{"compound": "Sc2Mg2CuAu2Zn", "space_group": "P-4m2, no. 115", "method": "DFT-r2SCAN", "compression modulus [GPa]": 94}